DFT results

Crystal; Space group; Method; Result
CrOSe; C2/m; r2SCAN meta-GGA; "root mean square displacement (RMSD) of Se along the crystallographic a axis at 298 K 0.074 angstrom; root-mean-square displacement of selenium atoms along b at 298 K 0.079 angstrom; 298 K rms displacement ⟨u_c²⟩^(1/2) of selenium atoms 0.099 angstrom"
CsRb3Se2; Pmc21; r2SCAN+rVV10; "root mean square displacement (RMSD) of Se along the crystallographic a axis at 298 K 0.161 angstrom; root-mean-square displacement of selenium atoms along b at 298 K 0.160 angstrom; 298 K rms displacement ⟨u_c²⟩^(1/2) of selenium atoms 0.177 angstrom"
NiAs-type PtSb; P63/mmc; r2SCAN meta-GGA; "298 K rms displacement ⟨u_c²⟩^(1/2) of platinum atoms 0.079 angstrom; root-mean-square displacement of platinum perpendicular to the c axis at 298 K 0.112 angstrom; 298 K rms displacement ⟨u_c²⟩^(1/2) of antimony atoms 0.097 angstrom; root-mean-square displacement of antimony perpendicular to the c axis at 298 K 0.085 angstrom"
bismuth orthotantalate; P-1; r2SCAN meta-GGA; "root mean square displacement (RMSD) of Bi along the crystallographic a axis at 298 K 0.088 angstrom; root-mean-square displacement of bismuth atoms along b at 298 K 0.081 angstrom; 298 K rms displacement ⟨u_c²⟩^(1/2) of bismuth atoms 0.087 angstrom; root mean square displacement (RMSD) of Ta along the crystallographic a axis at 298 K 0.062 angstrom; root-mean-square displacement of tantalum atoms along b at 298 K 0.065 angstrom; 298 K rms displacement ⟨u_c²⟩^(1/2) of tantalum atoms 0.060 angstrom"
Sr2YZrO6; P21/c; r2SCAN meta-GGA; "root mean square displacement (RMSD) of Sr along the crystallographic a axis at 298 K 0.094 angstrom; root-mean-square displacement of strontium atoms along b at 298 K 0.091 angstrom; 298 K rms displacement ⟨u_c²⟩^(1/2) of strontium atoms 0.101 angstrom; root mean square displacement (RMSD) of Y along the crystallographic a axis at 298 K 0.076 angstrom; root-mean-square displacement of yttrium atoms along b at 298 K 0.073 angstrom; 298 K rms displacement ⟨u_c²⟩^(1/2) of yttrium atoms 0.078 angstrom"
BaGdAgS3; Cmcm; r2SCAN+rVV10; "root mean square displacement (RMSD) of Gd along the crystallographic a axis at 298 K 0.080 angstrom; root-mean-square displacement of gadolinium atoms along b at 298 K 0.097 angstrom; 298 K rms displacement ⟨u_c²⟩^(1/2) of gadolinium atoms 0.080 angstrom; root mean square displacement (RMSD) of S along the crystallographic a axis at 298 K 0.092 angstrom; root-mean-square displacement of sulfur atoms along b at 298 K 0.096 angstrom; 298 K rms displacement ⟨u_c²⟩^(1/2) of sulfur atoms 0.095 angstrom"
Nd3MnAlS7; P63; r2SCAN meta-GGA; "298 K rms displacement ⟨u_c²⟩^(1/2) of sulfur atoms 0.093 angstrom; root-mean-square displacement of sulfur perpendicular to the c axis at 298 K 0.091 angstrom"
Hf2TiNi2Pd2As4; Pm; r2SCAN meta-GGA; "root mean square displacement (RMSD) of Hf along the crystallographic a axis at 298 K 0.068 angstrom; root-mean-square displacement of hafnium atoms along b at 298 K 0.068 angstrom; 298 K rms displacement ⟨u_c²⟩^(1/2) of hafnium atoms 0.066 angstrom; root mean square displacement (RMSD) of Ti along the crystallographic a axis at 298 K 0.070 angstrom; root-mean-square displacement of titanium atoms along b at 298 K 0.077 angstrom; 298 K rms displacement ⟨u_c²⟩^(1/2) of titanium atoms 0.071 angstrom"
orthorhombic NiGe; Pnma; r2SCAN meta-GGA; "root mean square displacement (RMSD) of Ni along the crystallographic a axis at 298 K 0.070 angstrom; root-mean-square displacement of nickel atoms along b at 298 K 0.079 angstrom; 298 K rms displacement ⟨u_c²⟩^(1/2) of nickel atoms 0.073 angstrom; root mean square displacement (RMSD) of Ge along the crystallographic a axis at 298 K 0.072 angstrom; root-mean-square displacement of germanium atoms along b at 298 K 0.070 angstrom; 298 K rms displacement ⟨u_c²⟩^(1/2) of germanium atoms 0.074 angstrom"
CsCr5S8; C2/m; r2SCAN meta-GGA; "root mean square displacement (RMSD) of Cs along the crystallographic a axis at 298 K 0.155 angstrom; root-mean-square displacement of cesium atoms along b at 298 K 0.096 angstrom; 298 K rms displacement ⟨u_c²⟩^(1/2) of cesium atoms 0.136 angstrom; root mean square displacement (RMSD) of Cr along the crystallographic a axis at 298 K 0.077 angstrom; root-mean-square displacement of chromium atoms along b at 298 K 0.071 angstrom; 298 K rms displacement ⟨u_c²⟩^(1/2) of chromium atoms 0.079 angstrom"
Ba2ZrTiN4; P4mm; r2SCAN meta-GGA; "298 K rms displacement ⟨u_c²⟩^(1/2) of barium atoms 0.092 angstrom; root-mean-square displacement of barium perpendicular to the c axis at 298 K 0.090 angstrom; 298 K rms displacement ⟨u_c²⟩^(1/2) of zirconium atoms 0.065 angstrom; root-mean-square displacement of zirconium perpendicular to the c axis at 298 K 0.061 angstrom; 298 K rms displacement ⟨u_c²⟩^(1/2) of titanium atoms 0.068 angstrom; root-mean-square displacement of titanium perpendicular to the c axis at 298 K 0.064 angstrom"
SrAl2Te2Se2; Cccm; r2SCAN+rVV10; "root mean square displacement (RMSD) of Te along the crystallographic a axis at 298 K 0.101 angstrom; root-mean-square displacement of tellurium atoms along b at 298 K 0.107 angstrom; 298 K rms displacement ⟨u_c²⟩^(1/2) of tellurium atoms 0.130 angstrom; root mean square displacement (RMSD) of Se along the crystallographic a axis at 298 K 0.110 angstrom; root-mean-square displacement of selenium atoms along b at 298 K 0.134 angstrom; 298 K rms displacement ⟨u_c²⟩^(1/2) of selenium atoms 0.106 angstrom"
La2Te4SeS; Amm2; r2SCAN+rVV10; "root mean square displacement (RMSD) of Se along the crystallographic a axis at 298 K 0.086 angstrom; root-mean-square displacement of selenium atoms along b at 298 K 0.086 angstrom; 298 K rms displacement ⟨u_c²⟩^(1/2) of selenium atoms 0.093 angstrom; root mean square displacement (RMSD) of S along the crystallographic a axis at 298 K 0.100 angstrom; root-mean-square displacement of sulfur atoms along b at 298 K 0.099 angstrom; 298 K rms displacement ⟨u_c²⟩^(1/2) of sulfur atoms 0.094 angstrom"
perovskite scandium chromite; -; r2SCAN+U; "root mean square displacement (RMSD) of Sc along the crystallographic a axis at 298 K 0.059 angstrom; root-mean-square displacement of scandium atoms along b at 298 K 0.078 angstrom; 298 K rms displacement ⟨u_c²⟩^(1/2) of scandium atoms 0.067 angstrom; root mean square displacement (RMSD) of Cr along the crystallographic a axis at 298 K 0.051 angstrom; root-mean-square displacement of chromium atoms along b at 298 K 0.055 angstrom; 298 K rms displacement ⟨u_c²⟩^(1/2) of chromium atoms 0.054 angstrom"
GaRhS3; Pnma; r2SCAN meta-GGA; "root mean square displacement (RMSD) of S along the crystallographic a axis at 298 K 0.091 angstrom; root-mean-square displacement of sulfur atoms along b at 298 K 0.081 angstrom; 298 K rms displacement ⟨u_c²⟩^(1/2) of sulfur atoms 0.092 angstrom"
MgB12C2; Imma; r2SCAN meta-GGA; "root mean square displacement (RMSD) of C along the crystallographic a axis at 298 K 0.050 angstrom; root-mean-square displacement of carbon atoms along b at 298 K 0.054 angstrom; 298 K rms displacement ⟨u_c²⟩^(1/2) of carbon atoms 0.052 angstrom"
Cu2HgSnTeS3; Cm; r2SCAN meta-GGA; "root mean square displacement (RMSD) of Sn along the crystallographic a axis at 298 K 0.103 angstrom; root-mean-square displacement of tin atoms along b at 298 K 0.107 angstrom; 298 K rms displacement ⟨u_c²⟩^(1/2) of tin atoms 0.102 angstrom; root mean square displacement (RMSD) of Te along the crystallographic a axis at 298 K 0.106 angstrom; root-mean-square displacement of tellurium atoms along b at 298 K 0.116 angstrom; 298 K rms displacement ⟨u_c²⟩^(1/2) of tellurium atoms 0.112 angstrom"
RbHgF5; C2/m; r2SCAN meta-GGA; "root mean square displacement (RMSD) of Rb along the crystallographic a axis at 298 K 0.173 angstrom; root-mean-square displacement of rubidium atoms along b at 298 K 0.165 angstrom; 298 K rms displacement ⟨u_c²⟩^(1/2) of rubidium atoms 0.167 angstrom; root mean square displacement (RMSD) of Hg along the crystallographic a axis at 298 K 0.143 angstrom; root-mean-square displacement of mercury atoms along b at 298 K 0.133 angstrom; 298 K rms displacement ⟨u_c²⟩^(1/2) of mercury atoms 0.139 angstrom"
Be2PN3; Cmc21; r2SCAN meta-GGA; "root mean square displacement (RMSD) of N along the crystallographic a axis at 298 K 0.054 angstrom; root-mean-square displacement of nitrogen atoms along b at 298 K 0.053 angstrom; 298 K rms displacement ⟨u_c²⟩^(1/2) of nitrogen atoms 0.053 angstrom"
Gd3AuO6; P-1; r2SCAN meta-GGA; "root mean square displacement (RMSD) of O along the crystallographic a axis at 298 K 0.085 angstrom; root-mean-square displacement of oxygen atoms along b at 298 K 0.084 angstrom; 298 K rms displacement ⟨u_c²⟩^(1/2) of oxygen atoms 0.097 angstrom"
distrontium silicate; Fddd; r2SCAN meta-GGA; "root mean square displacement (RMSD) of Sr along the crystallographic a axis at 298 K 0.095 angstrom; root-mean-square displacement of strontium atoms along b at 298 K 0.106 angstrom; 298 K rms displacement ⟨u_c²⟩^(1/2) of strontium atoms 0.083 angstrom; root mean square displacement (RMSD) of Si along the crystallographic a axis at 298 K 0.076 angstrom; root-mean-square displacement of silicon atoms along b at 298 K 0.094 angstrom; 298 K rms displacement ⟨u_c²⟩^(1/2) of silicon atoms 0.076 angstrom"
ruarsite (RuAsS); P21/c; r2SCAN meta-GGA; "root mean square displacement (RMSD) of S along the crystallographic a axis at 298 K 0.058 angstrom; root-mean-square displacement of sulfur atoms along b at 298 K 0.057 angstrom; 298 K rms displacement ⟨u_c²⟩^(1/2) of sulfur atoms 0.057 angstrom"
Cs2LiPO4; Cmc21; r2SCAN meta-GGA; "root mean square displacement (RMSD) of P along the crystallographic a axis at 298 K 0.086 angstrom; root-mean-square displacement of phosphorus atoms along b at 298 K 0.117 angstrom; 298 K rms displacement ⟨u_c²⟩^(1/2) of phosphorus atoms 0.100 angstrom; root mean square displacement (RMSD) of O along the crystallographic a axis at 298 K 0.114 angstrom; root-mean-square displacement of oxygen atoms along b at 298 K 0.144 angstrom; 298 K rms displacement ⟨u_c²⟩^(1/2) of oxygen atoms 0.124 angstrom"
K3Mo2O7Br; P63/mmc; r2SCAN meta-GGA; "298 K rms displacement ⟨u_c²⟩^(1/2) of potassium atoms 0.172 angstrom; root-mean-square displacement of potassium perpendicular to the c axis at 298 K 0.169 angstrom; 298 K rms displacement ⟨u_c²⟩^(1/2) of molybdenum atoms 0.097 angstrom; root-mean-square displacement of molybdenum perpendicular to the c axis at 298 K 0.128 angstrom; 298 K rms displacement ⟨u_c²⟩^(1/2) of oxygen atoms 0.152 angstrom; root-mean-square displacement of oxygen perpendicular to the c axis at 298 K 0.191 angstrom"